First-principles data

sodium beryllium sulfide (Na₂BeS₂) (Ibam, No. 72) | PBEsol | volume of the unit cell (Z = 4) 363.3 Å³ | volume per atom 18.16 Å³